Zn4AsNCl2 (space group I-4); HSE; calculated Eg^dir: 2.45 eV; calculated energy gap including spin-orbit interaction: 2.33 eV